Computed values

[r²SCAN+rVV10] Cu4HfTe4 (P-43m): magnetic moment per formula unit = 0.00 μB
[PBEsol] γ′-TiCo3 (remark: the magnetic order is undecided): magnetic moment per formula unit = 0.61 μB
[B3LYP] perovskite KNiF3 (Pm-3m) (remark: in its own antiferromagnetic order): magnetic moment per formula unit = 0.00 μB
[PBEsol] C15 LuFe2 (Fd-3m): magnetic moment per formula unit = 2.78 μB
[r2SCAN] Ba2WS5 (P212121): magnetic moment per formula unit = 0.00 μB
[r²SCAN+rVV10] LiSbSe2 (C2/c): magnetic moment per formula unit = 0.00 μB
[r²SCAN+U] Ba2VO4 (I4/mmm): magnetic moment per formula unit = 0.00 μB
[HSEsol] CuCdBS3 (Cc): magnetic moment per formula unit = 0.00 μB
[r2SCAN] BaAcPuO6 (P-31c): magnetic moment per formula unit = 1.00 μB
[HSEsol] Zn2SiTe4 (I-4): magnetic moment per formula unit = 0.00 μB
[r2SCAN] Mg2CoCd3 (R-3m) (remark: another spin order may be lower): magnetic moment per formula unit = 1.63 μB
[PBEsol] Nd2ZnTiO6 (P4/mmm) (remark: another spin order may be lower): magnetic moment per formula unit = 6.29 μB
[WC] Mn3Ge (Pm-3m) (remark: other calculations of this phase find no net moment): magnetic moment per formula unit = 4.98 μB
[r²SCAN+rVV10] SrHg3 (P6_3/mmc): magnetic moment per formula unit = 0.00 μB
[PBE+U] NaLiFe2F7 (Imma) (remark: another spin order may be lower): magnetic moment per formula unit = 1.00 μB
[r2SCAN] Na2Si3O7 (Aem2): magnetic moment per formula unit = 0.00 μB
[r2SCAN] CuIn2AsTe2 (I-4m2): magnetic moment per formula unit = 0.00 μB
[r2SCAN] rock-salt InN (Fm-3m): magnetic moment per formula unit = 0.00 μB
[r2SCAN] diaspore (AlO(OH)): magnetic moment per formula unit = 0.00 μB
[r2SCAN] TiRu2Os3Al4 (P4/mmm): magnetic moment per formula unit = 0.00 μB
[rMS-RPBEl] FeNiPt6 (I4/mmm) (remark: another spin order may be lower): magnetic moment per formula unit = 6.21 μB
[RPBE] MnIrGe2 (P6/mmm) (remark: another spin order may be lower): magnetic moment per formula unit = 1.77 μB
[rev-vdW-DF2] NaAsSe2 (Cc): magnetic moment per formula unit = 0.00 μB
[r2SCAN] Cr3Pt4Ga (P4/mmm): magnetic moment per formula unit = 3.58 μB